DFT results

With DFT (r2SCAN), we obtain for LiLa3Ir8 (R3m) (remark: the magnetic order is undecided) a maximum local magnetic moment of 0.11 μ_B, a magnetisation μ_0M of 0.03 T, an absolute value of the spin polarization at E_F of 21 % and an energy change from FM to the most stable non-FM ordering of 1 meV per magnetic atom.

Calculations on K4MgCl6 (R-3c) with r²SCAN+rVV10 shifted to the HSE06 gap yield a RI (long-wavelength limit) of 1.60, a high-frequency dielectric constant of 2.56, a real part of the complex refractive index at 589 nm of 1.62, a long-wavelength birefringence of 0.006, a refractive-index anisotropy at 589 nm of 0.006 and an Abbe coefficient of 52.

Calculations on La on Sr's site in SrY2O4 (Fd-3m) (in the growth that favours it most) with r²SCAN with HSE06 band edges (remark: further charges may be stable) yield a formation energy (charge +1, Fermi level at VBM) of -4.24 eV.

Calculations on Rb3BSe3 (P6_3/m) with hybrid DFT (HSE06) yield a calculated band-gap energy of 2.7 eV.

With r²SCAN+U, we obtain for BaYCoMnO5 (Cm) a Drude plasma frequency of 2.34 eV, a r.m.s. Fermi speed of 5.01 ×10⁵ m/s, a ρ_0 × λ of 46.1 ×10⁻¹⁶ Ω m², a minimum plasma frequency of 0.06 eV, a ħω_p (max) of 2.90 eV and a ρλ product along the best axis of 30.3 ×10⁻¹⁶ Ω m².

With DFT (r2SCAN), we obtain for RaReF6 (R-3m) a N_v at room temperature of 3.4e+21 per cm³ and a VB1–VB2 splitting in the spin channel of the VBM of 0.00 eV.

With PBEsol+D3, we obtain for InCu3O2 (P2) a calculated band-gap energy of 0.0 eV.

With GW (G₀W₀@HSE06), we obtain for LaAs2 (lanthanum diarsenide) (P2_1/c) a calculated E_g^dir of 1.39 eV, a Z factor at the valence band edge of 0.77, a QP weight at the CBM of 0.78, a calculated E_g (with SOC) of 0.51 eV and a calculated E_g^dir (with SOC) of 1.36 eV.

Calculations on C3H10NBr (P2_1/m) with r²SCAN+rVV10 yield a formation energy relative to the convex hull of 94 meV atom⁻¹, a cohesive energy per atom of 3.79 eV atom⁻¹ and a theoretical density of 1.74 g/cc.

Calculations on CsCd2F5·2H2O (Immm) with r²SCAN+rVV10 yield a mean atomic volume of 12 Å³ per atom.

With DFT (r2SCAN), we obtain for LaRh4Ir2 (I4/mmm) a width of the hyperbolic region of 0.00 eV and a mean imaginary part of the interband dielectric function from 800 to 2500 nm of 58.

With hybrid DFT (HSE06), we obtain for HgIn2PaBr6 (C2) a calculated band-gap energy of 0.5 eV.